DFT results

When cubic Mg4RhAu3 in Im-3m is calculated with PET-OMAD-S (machine-learned potential), the unit cell volume (Z = 2) is 263.0 Å³.
When rhombohedral K4LiRh3O8 in R-3m is calculated with DFT-r2SCAN, the unit cell volume (hexagonal axes, 48 atoms) is 599.0 Å³ and the volume per atom is 12.48 Å³.